[HSE06] Mn2AcH6 (#191): theoretical Eg = 0.00 eV
[HSE06] GdTi0.625Al0.375O3 (Pnma), random alloy: theoretical Eg = 2.24 eV
[HSE06] SnCuYS3 (#11): theoretical Eg = 2.06 eV
[r2SCAN] Ba(BF4)F (Pmn21): theoretical Eg = 8.70 eV
[r2SCAN] scandium polonide (#166): theoretical Eg = 0.00 eV
[HSE06] InSr2NaCl6 (#146): theoretical Eg = 4.40 eV
[r2SCAN-L] Ag2ScMg (#225): theoretical Eg = 0.00 eV
[r2SCAN] barium hexafluorostannate (#166): theoretical Eg = 5.99 eV
[r2SCAN] inverse perovskite SnCa3O (remark: doubtful: the gap is so narrow that the bands may be crossed or inverted): theoretical Eg = 0.14 eV
[HSE06] GaFrSe2 (#15): theoretical Eg = 3.39 eV
[PBEsol] MgBa2SeO6 (#225): theoretical Eg = 0.92 eV
[HSE06] AuMnCl4 (#15): theoretical Eg = 0.95 eV
[HSE06] PtPdRb2O4 (#38): theoretical Eg = 0.00 eV
[evGW0@r2SCAN] cadmium(II) oxide (#223): theoretical Eg = 0.84 eV; vs measured: CdO (Fm-3m): optical gap 2.2 eV
[r2SCAN+U] Pu4SrO12 (#12): theoretical Eg = 0.83 eV
[r2SCAN] Sr3SeTe2 (#164): theoretical Eg = 2.17 eV
[r2SCAN+U] GaCoBi2O6 (#8): theoretical Eg = 1.83 eV
[HSE06] pachnolite (NaCaAlF6·H2O): theoretical Eg = 9.08 eV
[M06-2X] rhombohedral tricalcium silicate (#160), uniaxial [0001] strain of +1%: theoretical Eg = 7.09 eV
[r2SCAN] IrHfLiSi (#216): theoretical Eg = 1.98 eV
[HSE06] lead titanium oxide (#11), (100) biaxial strain, ε = +1.5%: theoretical Eg = 4.17 eV
[r2SCAN] BaRh2Sn2 (I4/mmm): theoretical Eg = 0.00 eV
[HSE06] PdBa2S (#166), same cell size and shape as Ba2PdSe: theoretical Eg = 1.19 eV
[r2SCAN+U] Fe7Zn2O12 (#8): theoretical Eg = 0.76 eV
[HSE06] TiCu3CsS4 (#11): theoretical Eg = 2.55 eV
[GW (G0W0@PBE)] ZnMgLi2H6 (#146), under 6 GPa pressure: theoretical Eg = 4.39 eV
[HSE06] ThK2S3 (#12): theoretical Eg = 3.96 eV
[DD-r2SCANH] AlRbSe2 (#140): theoretical Eg = 4.76 eV
[HSE06] indium(III) nitride (#216): theoretical Eg = 0.53 eV; vs measured: band gap 0.61 eV (zincblende, direct)
[HSE06] Hg2In2ZrCl6 (C2/m): theoretical Eg = 1.38 eV
[LDA] InAlGa2P4 (#8): theoretical Eg = 0.49 eV
[PBEsol-1/2] chalcopyrite CdSnAs2 (I-42d), on the r2SCAN+rVV10 structure: theoretical Eg = 0.42 eV; vs measured: band gap 0.26 eV (chalcopyrite, 0 K)